Calculated properties

DFT (r2SCAN) gives Sc2CoPt3Si4 (P-4m2) a Fermi-level DOS projected onto Sc 3d orbitals (per eV per Sc atom) of 0.83, a Fermi-level DOS projected onto Co 3d orbitals (per eV per Co atom) of 0.56, a Fermi-level DOS projected onto Pt 5d orbitals (per eV per Pt atom) of 0.17 and a Fermi-level DOS projected onto Si 3p orbitals (per eV per Si atom) of 0.26.
r2SCAN+SOC predicts that AuAgBaTe₂ (No. 67) has a cell volume per atom of 30.5 Å^3/atom.
r2SCAN with HSE06 band edges gives Sr on the Cs site in MgCsH₃ (No. 166) (6c position, (x, y, z) = (0, 0, 0.21)) (remark: further charges may be stable) a number of unpaired electrons (q = +1) of 0.00 and a number of unpaired electrons (q = 0) of 1.
r2SCAN + SOC predicts that free carriers (electrons) in N₂O₄ (No. 2) has a Seebeck coefficient at 900 K and a carrier concentration of 1e+18 cm⁻³ of -808 μV K⁻¹, a Seebeck coefficient at 900 K and a carrier concentration of 1e+19 cm⁻³ of -610 μV K⁻¹, a Seebeck coefficient at 900 K and a carrier concentration of 1e+20 cm⁻³ of -411 μV K⁻¹ and a Seebeck coefficient at 900 K and a carrier concentration of 1e+21 cm⁻³ of -215 μV K⁻¹.
DFT (r2SCAN) predicts that TiAl₃Mg₂S₈ (No. 166) (T = 300 K) has a median MFP of heat-carrying phonons of 58 nm, a median speed of heat-carrying phonons of 3.7 km/s and a median phonon lifetime (heat-carrying modes) of 12 ps.
hybrid DFT (HSE06) predicts that a Sc interstitial in zircon-type VScO₄ (No. 141) (remark: further charges may be stable) has a FWHM at 300 K of the luminescence from hole capture by a centre of charge +2 of 0.79 eV.
DFT (r2SCAN) predicts that Rh₃SrSb₂ (No. 12) has an E_form of -0.67 eV per atom.
DFT (r2SCAN) gives RuMnV (No. 156) an average net Bader charge per V atom of 0.98 e, an average net Bader charge per Mn atom of 0.20 e and an average net Bader charge per Ru atom of -1.17 e.